DFT results

Sr3Mg2Zn9 (space group Immm) was studied in r2SCAN, where its ε″ (interband, 3 eV) equals 8.6 and its ε″ (interband, 5 eV) equals 3.5.
CuIn2AsTe2 (space group I-4m2) was studied in r2SCAN+rVV10, where its dν/dP of the highest-wavenumber mode equals 5.7 cm-1/GPa, its Grüneisen constant of the highest-frequency vibration equals 1.46, its minimum mode Grüneisen parameter for frequencies at or above 50 cm-1 equals -1.0 and its bulk modulus B equals 55 GPa.